Simulation summary

Q: What does r²SCAN give for a NbCu2Zn3(1 1 0) slab (P4/mmm) (8.0 Å slab)?
A: The work function φ is 4.4 eV.

Q: What does r²SCAN give for a TiRu7O16(0 1 1) slab (Immm) (outermost layer O, subsurface RuO2, O, Ru, O, RuO2, O, Ru and O)?
A: The work function φ is 5.6 eV.

Q: What does r²SCAN give for the (001) surface of NiSi2 (Cmce) (ending in half a plane of Si over Si)?
A: The work function φ is 4.8 eV.
In the lab, NiSi2 (Fm-3m) shows a work function of 5.03 eV.

Task: estimate the r²SCAN result for a Ta2BC(0 1 0) slab (Cmcm).
Answer: work function φ 4.4 eV

Task: estimate the r²SCAN result for a Mo3GaSi5(1 0 2) slab (Pnma).
Answer: work function φ 4.7 eV

Q: What does r²SCAN give for a MnSb3(1 1 0) slab (Im-3)?
A: The work function φ is 4.5 eV.

Q: What does r²SCAN give for a ScZr2Si2(1 1 1) slab (P4/mbm)?
A: The work function φ is 4.0 eV.

Q: What does r²SCAN give for a CeGa2(11-22) slab (P6/mmm)?
A: The work function φ is 3.6 eV.

Q: What does r²SCAN give for a Mo3CrC4(1 0 0) slab (Imm2) (4.3 Å slab)?
A: The work function φ is 4.3 eV.

Q: What does r²SCAN give for a Ni3ZnN(1 1 1) slab (Pm-3m) (NSP calculation)?
A: The work function φ is 5.3 eV.

Task: estimate the r²SCAN+rVV10 result for a La4GeSe3(1 0 1) slab (I4/mmm) (outermost layer LaSe, subsurface LaSe and LaGe).
Answer: work function φ 2.3 eV

Task: estimate the r²SCAN result for a BaZnSn2(0 1 0) slab (Cmcm) (outermost layer Ba, subsurface Sn).
Answer: work function φ 1.8 eV

Task: estimate the r²SCAN result for a rhodium silicide(1 0 0) slab (P21/c).
Answer: work function φ 5.1 eV

Q: What does r²SCAN give for an YCo9Si4(1 1 0) slab (I4/mcm)?
A: The work function φ is 4.0 eV.

Task: estimate the HSE result for a TaNi4Ga(0 1 0) slab (C2/m) (11.7 Å slab).
Answer: work function φ 4.6 eV

Task: estimate the r²SCAN result for the (112) surface of MgTaIr2 (I4/mmm) (ending in MgTaIr2 over MgTaIr2).
Answer: work function φ 4.4 eV

Task: estimate the r²SCAN result for a TaFeB(0001) slab (P-62m) (outermost layer Fe3B2, subsurface Ta3B).
Answer: work function φ 4.1 eV

Q: What does r²SCAN give for a HoHg3(10-11) slab (P63/mmc) (outermost layer 2 Hg, subsurface HoHg)?
A: The work function φ is 4.1 eV.

Q: What does r²SCAN give for a Ni6Si2B(10-10) slab (P-62m) (NSP calculation)?
A: The work function φ is 5.0 eV.

Task: estimate the r²SCAN result for the (001) surface of Ca2Zn3Si (Fmmm) (ending in half a plane of Ca over ZnSi).
Answer: work function φ 2.1 eV

Task: estimate the r²SCAN result for a Sc4Te4Se(1 3 0) slab (I4/m).
Answer: work function φ 3.7 eV

Task: estimate the r²SCAN result for an Y2Mn3Ni(0001) slab (R-3m).
Answer: work function φ 2.8 eV

Q: What does r²SCAN give for a Zr4Co4Si7(3 1 0) slab (I4/mmm) (NSP calculation)?
A: The work function φ is 3.7 eV.

Q: What does HSE give for a NbRuGe(11-20) slab (P-6m2) (4.2 Å slab)?
A: The work function φ is 4.6 eV.

Q: What does r²SCAN give for a SrAg5(10-11) slab (P6/mmm) (outermost layer half a plane of Ag, subsurface Ag and SrAg2)?
A: The work function φ is 3.8 eV.

Task: estimate the r²SCAN result for a Eu2Rh5B4(0 0 1) slab (Fmmm) (outermost layer 2 B, subsurface Eu).
Answer: work function φ 2.4 eV

Task: estimate the r²SCAN result for a CaPt4Si2(2 1 1) slab (P42/mnm).
Answer: work function φ 4.4 eV

Q: What does r²SCAN give for a thorium tetraboride(1 0 0) slab (P4/mbm) (outermost layer ThB, subsurface B)?
A: The work function φ is 3.4 eV.

Task: estimate the r²SCAN result for a tetragonal chromium monoboride(1 0 1) slab (outermost layer Cr, subsurface B and Cr).
Answer: work function φ 4.0 eV
Experimentally, CrB (Cmcm) has a work function of 3.03 eV (298 K).

Q: What does r²SCAN give for a Sr2GaSi3(1 1 1) slab (Pmm2) (outermost layer 2 Si, subsurface 2 Sr)?
A: The work function φ is 3.5 eV.

Task: estimate the GGA-PBEsol result for a (11-20)-oriented film of Co2NiSi3 (approx. thickness: 8 Å, orientation: {110} (parent cubic basis)).
Answer: work function φ 4.9 eV

Task: estimate the r²SCAN+rVV10 result for the (001) surface of Ba2W2N5 (C2/m).
Answer: work function φ 1.5 eV